Simulation summary

monoclinic CuO (C2/c, No. 15) | spin-polarised G0W0@HSE06 (with PBEsol+U's spin-orbit coupling added) | splitting of the conduction edge between the spins by G0W0 from HSE06 with spin-orbit coupling: 0.00 eV | band gap by G0W0 from HSE06 with spin-orbit coupling: 3.29 eV | margin from the conduction edge up to the lowest empty d level by G0W0 from HSE06 with spin-orbit coupling: 0.00 eV